Simulation summary

Calculations on orthorhombic SrCu$_{2}$Ga$_{5}$ (Immm) with r2SCAN yield an absorption of a small sphere in water (400 to 700 nm) of 11 μm²/μm³ and an absorption of a small sphere in water (700 to 1350 nm) of 3.6 μm²/μm³.

With r2SCAN, we obtain for IrPtGe2 (Pmc21) an absorption of a small sphere in water (400 to 700 nm) of 9.6 μm²/μm³ and an absorption of a small sphere in water (700 to 1350 nm) of 3.8 μm²/μm³.

With r2SCAN, we obtain for hexagonal Ag$_{5}$Al (P-62m) an absorption of a small sphere in water (400 to 700 nm) of 24 μm²/μm³ and an absorption of a small sphere in water (700 to 1350 nm) of 1.9 μm²/μm³.

With r2SCAN, we obtain for rhombohedral Sc$_{4}$AgInAl$_{2}$ (R-3m) an absorption of a small sphere in water (400 to 700 nm) of 17 μm²/μm³ and an absorption of a small sphere in water (700 to 1350 nm) of 4.5 μm²/μm³.